CsK3In2Cl6 [C2/m]
functional: r2SCAN+rVV10
energy above hull (E_hull): 78 meV atom⁻¹
cohesive energy per atom: 3.21 eV/atom
crystallographic density D_x: 2.93 g/cm³

C12H21N2NaS [P-1]
functional: r2SCAN+rVV10
energy above hull (E_hull): 129 meV atom⁻¹
cohesive energy per atom: 4.34 eV/atom
crystallographic density D_x: 1.26 g/cm³

Na3PmDy2Te6 [C2/m]
functional: r2SCAN+rVV10
remark: 4f levels left out
energy above hull (E_hull): 1 meV atom⁻¹
crystallographic density D_x: 5.74 g/cm³
ΔH_f (incl. SOC): -1.557 eV/atom

PtSe2F [P-1]
functional: r2SCAN+rVV10
energy above hull (E_hull): 115 meV atom⁻¹
cohesive energy per atom: 3.86 eV/atom
crystallographic density D_x: 8.14 g/cm³
ΔH_f (incl. SOC): -0.745 eV/atom

C3H7N3O5 [C2/c]
functional: r2SCAN+rVV10
energy above hull (E_hull): 24 meV atom⁻¹
cohesive energy per atom: 4.61 eV/atom
crystallographic density D_x: 1.81 g/cm³

C14H8S2 [P21/c]
functional: r2SCAN+rVV10
energy above hull (E_hull): 160 meV atom⁻¹
cohesive energy per atom: 5.48 eV/atom
crystallographic density D_x: 1.55 g/cm³

Tl4YNp3Se8 [R-3m]
functional: r2SCAN+rVV10
energy above hull (E_hull): 1 meV atom⁻¹
cohesive energy per atom: 4.56 eV/atom
crystallographic density D_x: 7.86 g/cm³
ΔH_f (incl. SOC): -1.352 eV/atom

H2TeO4 (metatelluric acid) [Pc]
functional: r2SCAN+rVV10
energy above hull (E_hull): 7 meV atom⁻¹
cohesive energy per atom: 3.70 eV/atom
crystallographic density D_x: 4.83 g/cm³
ΔH_f (incl. SOC): -1.035 eV/atom

CuMgMn3O8 [C2/m]
functional: r2SCAN+U
energy above hull (E_hull): 57 meV atom⁻¹
crystallographic density D_x: 4.43 g/cm³

CoMn2Ti3(PO4)6 [P1]
functional: r2SCAN+U
energy above hull (E_hull): 15 meV atom⁻¹
crystallographic density D_x: 3.29 g/cm³

C15H9NO3 [P-1]
functional: r2SCAN+rVV10
energy above hull (E_hull): 245 meV atom⁻¹
cohesive energy per atom: 5.51 eV/atom
crystallographic density D_x: 1.62 g/cm³

Na2S2O8 [P-1]
functional: r²SCAN
energy above hull (E_hull): 74 meV atom⁻¹
cohesive energy per atom: 4.10 eV/atom
crystallographic density D_x: 2.58 g/cm³
experiment: density = 2.4 g/cm³ (298 K)